With DFT (PBEsol), we obtain for NaGaOS [P3m1] a cell volume (Z = 1) of 67.63 Å³.

With r2SCAN meta-GGA, we obtain for Re3SbS3 [R-3] a cell volume V (hexagonal axes) of 818.6 Å³ and a number of atoms in the cell of 42.

With r2SCAN meta-GGA, we obtain for HfGeTe [P4/nmm] a unit cell volume of 128.8 Å³ and a number of atoms in the cell of 6.

Calculations on Co3Nb [Fmmm] with DFT-LDA (remark: doubtful) yield a conventional cell volume (16 atoms) of 183.5 Å³.

Calculations on NbErC2 [R-3m] with MACE-MPA-0 (machine-learned potential) yield a unit cell volume (hexagonal axes, 12 atoms) of 157.4 Å³.

With MS-PBEl, we obtain for CaB2S4 [Cccm] a conventional cell volume (28 atoms) of 523.4 Å³.

Calculations on HgCdBaCs2S4 [Cm] with DFT (PBEsol) yield a conventional cell volume (Z = 2) of 560.7 Å³.

With DFT (PBEsol), we obtain for CuSe [F-43m] a unit-cell volume (8 atoms) of 158.0 Å³.

With DFT (PBEsol), we obtain for AlZnAg6Ru6Ge2Si2 [P4mm] a volume of the conventional unit cell (Z = 1) of 256.7 Å³.

Calculations on trigonal Bi2Mg3 with PET-OMat-S (machine-learned potential) yield a unit-cell volume (Z = 1) of 143.3 Å³.

With r2SCAN meta-GGA, we obtain for K3SiBr7 [P4/mbm] a unit cell volume (22 atoms) of 721.2 Å³.

Calculations on Li7NaO4 [Imm2] with HSE06 hybrid DFT yield a unit cell volume of 241.6 Å³ and a number of formula units Z of 2.

With r2SCAN meta-GGA, we obtain for TiUPa [P6/mmm] a conventional cell volume of 118.6 Å³ and a number of formula units Z of 2.

Calculations on PdTaGe2 [P4/nmm] with r2SCAN meta-GGA yield a conventional cell volume (Z = 2) of 128.2 Å³ and a volume per atom of 16.02 Å³.

Calculations on PbIr [Cmcm] with AM05 yield a cell volume (Z = 4) of 164.2 Å³.

With DFT (PBE), we obtain for Rh3SrB [Pm-3m] a unit cell volume (Z = 1) of 78.15 Å³.

Calculations on MgBr2 [Fm-3m] with DFT (PBEsol) yield a unit cell volume of 306.8 Å³ and a number of atoms in the cell of 12.

With DFT (PBEsol), we obtain for CuPdTi2Hf2 [Cmmm] a cell volume V of 203.3 Å³ and a number of formula units Z of 2.

Calculations on Ti3ReCo2 [P4/mmm] with DFT (PBEsol) yield a volume of the conventional unit cell of 80.38 Å³ and a number of atoms in the cell of 6.

Calculations on Au3RhTa4 [I4/mmm] with optPBE-vdW yield a volume of the conventional unit cell of 275.6 Å³, a number of formula units Z of 2 and a volume per atom of 17.22 Å³.

Calculations on In4P2AsSb [Cm] with PET-OMat-S (machine-learned potential) yield a volume of the unit cell of 474.3 Å³, a number of formula units Z of 2 and a volume per atom of 29.64 Å³.

Calculations on V5Mo4Rh [P4/mmm] with DFT (PBEsol) yield a unit-cell volume of 138.9 Å³ and a number of atoms in the cell of 10.

Calculations on MgBe2F6 [P-31m] with rMS-RPBEl yield a cell volume V of 80.63 Å³, a number of formula units Z of 1 and a volume per atom of 8.959 Å³.

With rev-vdW-DF2, we obtain for ScLaO3 [P2/m] a unit-cell volume (10 atoms) of 140.4 Å³.

With DFT-LDA, we obtain for α-GeTe a cell volume (hexagonal axes, Z = 3) of 154.8 Å³.

With DFT (PBE), we obtain for Bi4AsO4Br [C2/m] a unit cell volume of 401.3 Å³ and a number of formula units Z of 2.

Calculations on MgHg2BeTe4 [I-4] with DFT (PBEsol) yield a volume of the conventional unit cell of 487.9 Å³ and a number of formula units Z of 2.

Calculations on YGaO2Se [P4mm] with DFT-LDA yield a unit cell volume (Z = 1) of 79.33 Å³.

Calculations on Nb2Tl4S11 [P-1] with vdW-DF2 yield a volume of the conventional unit cell of 1001 Å³ and a number of formula units Z of 2.

Calculations on IrBaO5 [P-1] with r2SCAN meta-GGA yield a cell volume (14 atoms) of 193.9 Å³.

With MACE-MPA-0 (machine-learned potential), we obtain for V4KCs3N8 [P-4m2] a unit-cell volume of 293.0 Å³ and a number of formula units Z of 1.

With r2SCAN+rVV10, we obtain for Ga3NiRh2Hf3 [P-62m] a unit cell volume (Z = 1) of 143.7 Å³ and a volume per atom of 15.97 Å³.